Computed values

Crystal  Space group  Case  Theory  Result
CoNi2Cu  R-3m  (11-20) surface, 3.7 Å film  PBEsol+DMFT  electronic specific-heat coefficient γ 146.56 mJ/(mol K²)
Cu6 F19 Sr4  #197  -  r²SCAN  ΔE_hull 41 meV per atom; cohesive energy 4.40 eV/atom; N(EF) 0.27 per eV per atom; bare electronic specific heat coefficient γ 18.6 mJ/(mol K²); ρ 4.91 g/cm^3
Ga1 Nb2 Sb3  #115  -  PBEsol+DMFT  electronic specific-heat coefficient γ 4.326 mJ/(mol K²)
Mo2 Nb1 Se4 Te2  #156  -  r2SCAN+rVV10  ΔE_hull 81 meV per atom; cohesive energy 4.45 eV/atom; N(EF) 0.20 per eV per atom; bare electronic specific heat coefficient γ 4.23 mJ/(mol K²); ρ 6.79 g/cm^3; energy of formation including the spin-orbit interaction -0.608 eV/atom
Al12 Fe4 Mg5 Si6 Y5  #123  -  r²SCAN  ΔE_hull 126 meV per atom; cohesive energy 4.04 eV/atom; N(EF) 0.33 per eV per atom; bare electronic specific heat coefficient γ 25.0 mJ/(mol K²); ρ 3.79 g/cm^3
double perovskite La2NiMnO6  #14  -  r2SCAN+U  phonon entropy Sph(50 K) 13 J/(mol K); phonon entropy Sph(100 K) 51 J/(mol K); phonon entropy Sph(200 K) 136 J/(mol K); phonon entropy Sph(298 K) 208 J/(mol K); phonon entropy Sph(600 K) 362 J/(mol K); phonon entropy Sph(1000 K) 484 J/(mol K)
Al1 Bi1 Ga1 P1  #115  -  GGA-PBEsol  frequency of the lowest Γ-point optical mode (negative values denote imaginary frequencies) 34.26 1/cm; mean linear thermal expansivity at 300 K 5.453 10⁻⁶/K; average Grüneisen parameter at 300 K 0.648; CP(T = 300 K) 91.28 J/(mol K); S(298.15 K) 133.32 J/(mol K)
N1 O1 Ti3  #161  -  r²SCAN  ΔE_hull 51 meV per atom; cohesive energy 6.28 eV/atom; N(EF) 0.58 per eV per atom; bare electronic specific heat coefficient γ 6.85 mJ/(mol K²); ρ 5.19 g/cm^3
Ge1 Pa2 S1  #123  -  r2SCAN, quasi-harmonic to first order, at constant pressure, with the electrons' part, if any  r2SCAN-calculated heat capacity Cp at 300 K 98.4 J/(mol K)
Fe1 H6 Sr2  #225  -  r²SCAN  phonon entropy Sph(50 K) 9.9 J/(mol K); phonon entropy Sph(100 K) 36.9 J/(mol K); phonon entropy Sph(200 K) 81.0 J/(mol K); phonon entropy Sph(298 K) 117.9 J/(mol K); phonon entropy Sph(600 K) 210.6 J/(mol K); phonon entropy Sph(1000 K) 303.3 J/(mol K)
Co5 Mo1 Ti6(001) slab  #71  6.3 Å film  PBEsol+DMFT  electronic specific-heat coefficient γ 23.81 mJ/(mol K²)
CoN  F-43m  -  PBEsol+DMFT  electronic specific-heat coefficient γ 5.170 mJ/(mol K²)
Au1 Ti2 Zn3  #69  -  r²SCAN  ΔE_hull 35 meV per atom; cohesive energy 3.18 eV/atom; N(EF) 0.44 per eV per atom; bare electronic specific heat coefficient γ 6.24 mJ/(mol K²); ρ 8.72 g/cm^3; energy of formation including the spin-orbit interaction -0.326 eV/atom
Hf2CTe  R3m  -  r²SCAN  ΔE_hull 40 meV per atom; cohesive energy 6.58 eV/atom; N(EF) 0.17 per eV per atom; bare electronic specific heat coefficient γ 1.56 mJ/(mol K²); ρ 11.76 g/cm^3; energy of formation including the spin-orbit interaction -0.920 eV/atom
Mg2CoGe  P63/mmc  -  r²SCAN  ΔE_hull 139 meV per atom; cohesive energy 3.13 eV/atom; N(EF) 0.27 per eV per atom; bare electronic specific heat coefficient γ 2.56 mJ/(mol K²); ρ 4.62 g/cm^3
Ag1 Al1 Zn1  #156  -  r²SCAN  ΔE_hull 36 meV per atom; cohesive energy 2.65 eV/atom; N(EF) 0.29 per eV per atom; bare electronic specific heat coefficient γ 2.07 mJ/(mol K²); ρ 7.00 g/cm^3
Fe1 Nb1 Sn1  #216  -  r2SCAN, harmonic  ratio of the frequencies just above and just below the lowest phonon gap in r2SCAN (1 for a gapless spectrum) 1.27; zero-point energy EZP from r2SCAN phonons 33.3 meV per atom; entropy of lattice vibrations at 298 K at the r2SCAN level 93.9 J/(mol K)
Cd2 Eu5 F1 Sb5  #63  -  r2SCAN+rVV10  ΔE_hull 0.0 meV per atom; cohesive energy 3.66 eV/atom; N(EF) 0.33 per eV per atom; bare electronic specific heat coefficient γ 10.3 mJ/(mol K²); ρ 7.32 g/cm^3; energy of formation including the spin-orbit interaction -1.396 eV/atom
Co5CuAl4  P4/mmm  -  PBEsol+DMFT  electronic specific-heat coefficient γ 19.62 mJ/(mol K²)
ordered Rb0.375K0.625H  #166  -  r²SCAN  phonon entropy Sph(50 K) 9.8 J/(mol K); phonon entropy Sph(100 K) 23.2 J/(mol K); phonon entropy Sph(200 K) 41.6 J/(mol K); phonon entropy Sph(298 K) 55.4 J/(mol K); phonon entropy Sph(600 K) 85.2 J/(mol K); phonon entropy Sph(1000 K) 109.4 J/(mol K)
TaMnGa  Imma  -  r²SCAN  ΔE_hull 17 meV per atom; cohesive energy 4.94 eV/atom; N(EF) 0.31 per eV per atom; bare electronic specific heat coefficient γ 2.16 mJ/(mol K²); ρ 11.38 g/cm^3; energy of formation including the spin-orbit interaction -0.264 eV/atom
Pd1 Sc1 Sn1  #216  -  GGA-PBEsol  frequency of the lowest Γ-point optical mode (negative values denote imaginary frequencies) 154.3 1/cm; mean linear thermal expansivity at 300 K 10.16 10⁻⁶/K; average Grüneisen parameter at 300 K 1.662; CP(T = 300 K) 74.49 J/(mol K); S(298.15 K) 110.40 J/(mol K)
Al1 B2 Fe2  #65  -  PBEsol+DMFT  electronic specific-heat coefficient γ 26.745 mJ/(mol K²)
Ba1 Ga2 Te4  #66  -  r2SCAN+rVV10  Cv (T = 50 K) 88.2 J/(mol K); Cv (T = 100 K) 137.2 J/(mol K); Cv (T = 200 K) 163.1 J/(mol K); Cv (T = 298 K) 169.4 J/(mol K); Cv (T = 600 K) 172.9 J/(mol K); Cv (T = 1000 K) 174.3 J/(mol K)